r2SCAN+U and HSE06 gives BaMgNiF6 in P-31c a wavenumber of the most intense infrared band of 382 cm⁻¹, a maximum IR mode intensity of 842 km/mol, a total IR intensity of 2040 km/mol and a highest polar longitudinal optical phonon frequency of 533 cm⁻¹.
r2SCAN+rVV10 gives C10H15CaNO9P2 in P-1 a C24 of 3.3 GPa, a C25 of 3.4 GPa, a C26 of 4.4 GPa, a C34 of -3.5 GPa, a C35 of 18.2 GPa and a C36 of -6.6 GPa.
DFT (r2SCAN) predicts that Lu5Pd2Sb in I4/mcm has a compression modulus of 78 GPa.
DFT (r2SCAN) gives delta-Al3Ni2 (+2.25% [0001]/[11-20] shear strain) a frequency of the lowest Γ-point optical mode (negative values denote imaginary frequencies) of 206.9 cm⁻¹.